First-principles data

r²SCAN gives MoCu3 [Pmmm, No. 47] an average band velocity magnitude at EF of 4.023 10⁵ m/s, a direction-averaged ωp of 5.774 eV and a ⟨ρλ⟩ (orientational average) of 9.171 10⁻¹⁶ Ω m². GGA-PBEsol gives Mg2ZnIn [Cmmm, No. 65] (using the Mg2AuIn cell parameters) (remark: doubtful) an average band velocity magnitude at EF of 9.953 10⁵ m/s. r²SCAN-L predicts that ordered Ge0.75Sn0.25 [Fm-3m, No. 225] (remark: doubtful) has an average band velocity magnitude at EF of 10.39 10⁵ m/s.